{"formula": "Tl2MnF6", "sg": "F-43m", "xc": "PBE+U", "unit cell volume (Z = 4) [Å³]": 655.2}